| crystal | space group | method | remark | result |
|---|---|---|---|---|
| monoclinic Co3Si2Ge2 | Cm, no. 8 | HSE06 hybrid DFT | - | unit-cell volume (Z = 2) 180.5 Å³; volume per atom 12.89 Å³ |
| YIrSn | P-62m | r2SCAN meta-GGA | - | unit-cell volume (9 atoms) 189.9 Å³ |
| monoclinic Zr4BaN6 | P2/m, no. 10 | r2SCAN meta-GGA | - | unit-cell volume 170.5 Å³; number of atoms in the cell 11 |
| rhombohedral ordered Ge2.5Si0.5N4 | R-3m, no. 166 | MACE-MPA-0+D3(BJ) (machine-learned potential) | - | unit-cell volume (hexagonal axes, 42 atoms) 406.3 Å³ |
| rhombohedral MoNiO3 | R3c, no. 161 | r²SCAN+U | - | unit-cell volume (hexagonal axes, Z = 6) 323.1 Å³; volume per atom 10.77 Å³ |
| AlB3N3As | P3m1 | DFT-LDA | - | unit-cell volume 69.06 Å³; number of formula units Z 1 |
| tetragonal Nb2ZrN3 | I4/mmm, no. 139 | MACE-MPA-0 (machine-learned potential) | - | unit-cell volume (Z = 2) 138.4 Å³; volume per atom 11.53 Å³ |
| monoclinic Al2GaGdO6 | Cm, no. 8 | SevenNet-0+D3(BJ) (machine-learned potential) | - | unit-cell volume 227.1 Å³; number of atoms in the cell 20 |
| Li2BeGeO4 | Pc | r²SCAN+rVV10 | - | unit-cell volume (16 atoms) 147.8 Å³ |
| monoclinic TiZrK2O6 | Cm, no. 8 | PET-OMAD-S (machine-learned potential) | - | unit-cell volume 263.4 Å³; number of formula units Z 2 |
| orthorhombic In3Au2CuY2Ca | Amm2, no. 38 | r2SCAN meta-GGA | - | unit-cell volume (18 atoms) 400.7 Å³; volume per atom 22.26 Å³ |
| rhombohedral In2SeS | R3m, no. 160 | r2SCAN meta-GGA | - | unit-cell volume (hexagonal axes) 349.3 Å³; number of formula units Z 3; volume per atom 29.11 Å³ |
| monoclinic InRh3Ba2 | Cm, no. 8 | r2SCAN meta-GGA | - | unit-cell volume (12 atoms) 313.9 Å³ |
| trigonal Cu5MgS5Se | P3m1, no. 156 | r2SCAN meta-GGA | - | unit-cell volume (Z = 1) 221.9 Å³; volume per atom 18.49 Å³ |
| SiO2 | Fd-3m | Vashishta (force field) | - | unit-cell volume (Z = 8) 414.0 Å³; volume per atom 17.25 Å³ |
| tetragonal NbZr2HfO8 | P-4m2, no. 115 | PET-OMat-S (machine-learned potential) | - | unit-cell volume 135.8 Å³; number of atoms in the cell 12 |
| rhombohedral BiLiSSe | R3m, no. 160 | DFT (PBEsol) | - | unit-cell volume (hexagonal axes) 264.8 Å³; number of formula units Z 3; volume per atom 22.07 Å³ |
| orthorhombic Pt5NiCo | Amm2, no. 38 | r2SCAN meta-GGA | - | unit-cell volume 399.0 Å³; number of formula units Z 4 |
| Cu(BF4)2 | C2/m | r²SCAN+rVV10 | - | unit-cell volume 250.6 Å³; number of formula units Z 2 |
| tetragonal VTiCa2O6 | P4/mmm, no. 123 | PET-OMat-S (machine-learned potential) | - | unit-cell volume (Z = 1) 115.8 Å³; volume per atom 11.58 Å³ |
| RbKNaP | P63mc | DFT (PBEsol) | - | unit-cell volume (8 atoms) 251.3 Å³ |
| trigonal Al5Sc2BN8 | P3m1, no. 156 | SevenNet-0 (machine-learned potential) | - | unit-cell volume (Z = 1) 175.9 Å³ |
| Sc2MnPt9 | I4/mmm | DFT (PBEsol) | not the ground state | unit-cell volume (Z = 4) 727.2 Å³ |
| cubic Ba4Te3O | Pm-3m, no. 221 | DFT (PBEsol) | - | unit-cell volume (8 atoms) 304.6 Å³ |
| orthorhombic GaRhGd | Cmcm, no. 63 | DFT (PBEsol) | - | unit-cell volume (12 atoms) 226.3 Å³ |
| cubic Fe3W | Pm-3m, no. 221 | rev-vdW-DF2 | - | unit-cell volume 46.19 Å³; number of formula units Z 1; volume per atom 11.55 Å³ |
| rhombohedral Ge2SeTe | R-3m, no. 166 | DFT (PBEsol) | - | unit-cell volume (hexagonal axes) 282.6 Å³; number of formula units Z 3; volume per atom 23.55 Å³ |
| rhombohedral Hf3Y2C4P | R3m, no. 160 | DFT (PBEsol) | - | unit-cell volume (hexagonal axes, 30 atoms) 434.9 Å³ |
| orthorhombic Zn2NF | Fddd, no. 70 | MS1 | - | unit-cell volume (32 atoms) 361.7 Å³; volume per atom 11.30 Å³ |
| rhombohedral Zn2SeTe | R3m, no. 160 | Stillinger-Weber (force field) | - | unit-cell volume (hexagonal axes) 307.7 Å³; number of formula units Z 3 |
| rhombohedral HgRb4Sb2 | R-3m, no. 166 | DFT (PBEsol) | - | unit-cell volume (hexagonal axes) 1006 Å³; number of formula units Z 3 |
| tetragonal RuTiBaAs2 | I-4m2, no. 119 | DFT (PBEsol) | - | unit-cell volume (Z = 2) 211.6 Å³ |